CoFe2Mn2Ni in P4mm, tetragonal, on the lattice of Fe2CoPt2Ni by r2SCAN meta-GGA → lowest optical phonon at the zone centre (negative if imaginary) 109.3 cm⁻¹
Cd(0001) in contact with Co2Si-type Ni2Si(101) by r2SCAN+rVV10 → work of separation 1.89 J/m², work of adhesion (at most twice the metal's surface energy) 0.92 J/m², contact angle 0 degrees, spacing 2.00 Å